DFT results

Ga$_4$SnSb$_2$Se in I-4, No. 82, start: r²SCAN, carriers: electrons
functional: G₀W₀@r²SCAN, with spin-orbit coupling where it matters, averaged at 300 K, over all directions
mean G₀W₀ electron effective mass: 0.0475 mₑ

LaMg$_3$ (100)/AgInO$_2$ (01-12) stack
functional: r²SCAN+rVV10
minimum interfacial distance: 1.89 Å
interface dipole barrier: -1.06 eV

Nb6RuPd in I4/mmm
functional: r²SCAN
unscreened free-carrier plasma energy ħω_p: 4.23 eV
minimum unscreened plasma energy over polarizations: 3.43 eV
lowest-energy plasmon: 11.42 eV
localized surface plasmon resonance quality factor −ε$_1$/ε$_2$ at 633 nm: 0.37
solar-weighted absorptance of an optically thick sample: 31 %
luminous transmittance T$_{lum}$ for a 10 nm thin film: 14 %

Zr$_5$Cu$_3$ in P4/mmm, No. 123
functional: r²SCAN
near-Fermi-level density of states (DOS, window half-width ≈ 0.2 eV): 0.783 states/eV per atom

As$_2$SO$_6$ in P2$_1$2$_1$2, No. 18, $\mathrm{Ge_{As}}$
functional: r²SCAN+rVV10 with HSE06 band edges
ZPL position for electron capture by a center of charge 0: 3.99 eV
Franck–Condon relaxation energy on electron trapping by the 0 charge state: 1.52 eV
average phonon energy for electron capture in charge state 0: 70 meV
classical barrier for electron capture by multiphonon emission at a center of charge 0: 1.00 eV
photoluminescence peak energy for radiative recombination of a conduction-band electron with the defect in charge state 0: 2.47 eV
luminescence band width at 300 K for capture of an electron by the defect with charge 0: 0.82 eV

SrMg2Ti2O7 in Imm2
functional: r²SCAN
conduction-band effective mass: 2.30 mₑ

tetragonal ZrO$_2$ (001)/Li$_3$NbO$_4$ (100) stack
functional: r²SCAN+rVV10
interfacial work of separation: 1.03 J/m²
minimum interfacial distance: 1.88 Å
interface dipole barrier: 1.92 eV

Ru$_6$Zn$_5$Sn in Cmmm, No. 65
functional: r²SCAN
average volume per atom: 14 Å³ per atom

LaHg$_2$ in P6/mmm, No. 191
functional: r²SCAN
net magnetization: 0.032 T
spin polarization at the Fermi level: 22 %

ZrRu3C in Pm-3m
functional: r²SCAN
spectral reflectance R(λ) at 450 nm: 56 %
spectral reflectance R(λ) at 550 nm: 49 %
spectral reflectance R(λ) at 633 nm: 48 %
spectral reflectance R(λ) at 650 nm: 48 %

GdCBr in C2/m, No. 12
functional: r²SCAN+rVV10
electric field gradient (EFG) V$_{zz}$ at bromine nuclei: 2.97 ×10²¹ V/m²
asymmetry parameter η of the Br EFG tensor: 0.01
Br quadrupolar coupling constant C$_Q$ (absolute value): 22.2 MHz
highest-frequency Br NQR line: 11.1 MHz

Ca$_3$AuIn$_3$Sn$_2$ in P-62m, No. 189
functional: r²SCAN
avg. Bader vol. (Ca): 15.1 Å3
avg. Bader vol. (Au): 30.2 Å3
avg. Bader vol. (In): 26.8 Å3
avg. Bader vol. (Sn): 38.9 Å3